First-principles data

Compound & Symmetry & Theory & Result \\
\hline
Cd1 S3 Zn2 & Cmc2_1 & DFT (r2SCAN) & volume of the unit cell 511.9 Å³; number of atoms in the cell 24 \\
BiIn2SbTe6 & R3m & SevenNet-0+D3(BJ) (machine-learned potential) & volume of the unit cell (hexagonal axes) 936.7 Å³; number of atoms in the cell 30; volume per atom 31.22 Å³ \\
Al1 As2 Ga3 N2 & Cm & DFT (LDA) & volume of the unit cell 255.2 Å³; number of formula units Z 2; volume per atom 15.95 Å³ \\
Ca3TaO4 & Pm-3m & PET-OMat-S (machine-learned potential) & volume of the unit cell (Z = 1) 103.7 Å³; volume per atom 12.96 Å³ \\